Simulation summary

Calculations on La2Li3AlGa4 (P-4m2) with PET-OMat-S (machine-learned potential) yield a volume of the conventional unit cell (Z = 1) of 204.3 Å³ and a volume per atom of 20.43 Å³. With r²SCAN, we obtain for Ba2Ga7Sn (P-4m2) a unit cell volume (10 atoms) of 235.6 Å³ and a volume per atom of 23.56 Å³. With PBEsol, we obtain for Rb2NaAlCl6 (Fm-3m) a volume of the conventional unit cell (Z = 4) of 1018 Å³ and a volume per atom of 25.46 Å³. Calculations on LiMnS2 (Pnnm) with r²SCAN yield a cell volume V of 130.1 Å³ and a number of formula units Z of 2. Calculations on Li2PdSb (F-43m) with r²SCAN+rVV10 yield a conventional cell volume of 252.0 Å³ and a number of formula units Z of 4. With PBEsol, we obtain for Zn3SnCd6S2Te8 (P1) a unit cell volume of 613.8 Å³, a number of atoms in the cell of 20 and a volume per atom of 30.69 Å³. Calculations on SrCrO3 (P4/mmm) with r²SCAN yield a unit cell volume of 110.9 Å³ and a number of formula units Z of 2. Calculations on Ag3Cu3SnP (Pmm2) with PBEsol yield a unit cell volume of 121.9 Å³, a number of formula units Z of 1 and a volume per atom of 15.24 Å³. Calculations on Mn3B (P6322) with r²SCAN yield a cell volume (Z = 2) of 99.20 Å³. With r²SCAN, we obtain for Ca4In2O (I41/amd) a cell volume of 668.4 Å³ and a number of atoms in the cell of 28. With r²SCAN, we obtain for Sr2Ga3Al4Ge (P-4m2) a unit cell volume (10 atoms) of 213.9 Å³. With r²SCAN, we obtain for MgLaCu (P-62m) a unit cell volume of 214.7 Å³ and a number of formula units Z of 3. Calculations on LuAgO (P4/nmm) with HISS yield a unit cell volume (6 atoms) of 107.4 Å³. With r²SCAN, we obtain for LiPd2Al (I4/mmm) a unit cell volume (8 atoms) of 107.0 Å³ and a volume per atom of 13.38 Å³. Calculations on A-type Y2O3 (P-3m1) with HSE06 yield a volume of the unit cell (Z = 1) of 67.25 Å³. With optPBE-vdW, we obtain for V11Ir (Immm) a cell volume V (Z = 2) of 323.0 Å³. With PET-OMAD-S (machine-learned potential), we obtain for InAl2As2Sb (Cm) a unit cell volume of 317.9 Å³ and a number of atoms in the cell of 12. With PBEsol, we obtain for Sc3AlN4 (C2/m) a unit cell volume (16 atoms) of 167.8 Å³. With r²SCAN, we obtain for MgSe (P42/mnm) a unit cell volume (Z = 4) of 219.4 Å³. With SevenNet-0 (machine-learned potential), we obtain for NaVO2 (C2/m) a cell volume V of 88.86 Å³, a number of atoms in the cell of 8 and a volume per atom of 11.11 Å³. With PET-OMat-S (machine-learned potential), we obtain for Pb2CdSSe2 (P-3m1) a conventional cell volume of 161.1 Å³ and a number of atoms in the cell of 6. With PBE+D3(BJ), we obtain for KBi2 (Fd-3m) a cell volume V of 845.2 Å³, a number of atoms in the cell of 24 and a volume per atom of 35.22 Å³. Calculations on ZnScGaS3Te (P1) with PBEsol yield a unit cell volume of 169.8 Å³, a number of formula units Z of 1 and a volume per atom of 24.26 Å³. Calculations on Y3TiAl8 (R3m) with r²SCAN yield a conventional cell volume (hexagonal axes) of 690.1 Å³ and a number of atoms in the cell of 36. Calculations on Fe7Ni (P4/mmm) with SevenNet-0 (machine-learned potential) yield a volume of the unit cell of 92.71 Å³ and a number of formula units Z of 1. With r²SCAN, we obtain for Cs2RbIF6 (P-1) a volume of the unit cell of 231.3 Å³ and a number of atoms in the cell of 10. Calculations on WNiP (P-62m) with PBEsol yield a unit-cell volume of 108.5 Å³ and a number of formula units Z of 3. With r²SCAN+rVV10, we obtain for C14H17N5O (P-1) a volume of the conventional unit cell of 642.3 Å³ and a number of formula units Z of 2. Calculations on Ge2SSe (R-3m) with PET-OMat-S (machine-learned potential) yield a unit cell volume (hexagonal axes, 12 atoms) of 257.1 Å³. With r²SCAN, we obtain for BeGa2SiN4 (Pc) a cell volume V (80 atoms) of 789.6 Å³. With vdW-DF-cx, we obtain for EuZn2P2 (P-3m1) a unit cell volume (5 atoms) of 95.40 Å³. Calculations on Cs7NaTe8 (Cm) with PBEsol yield a conventional cell volume (32 atoms) of 1332 Å³ and a volume per atom of 41.64 Å³.